Ac1 Ba2 O6 Pu1 (P2₁/c, No. 14) | r2SCAN meta-GGA | total spin moment per formula unit 0.00 μB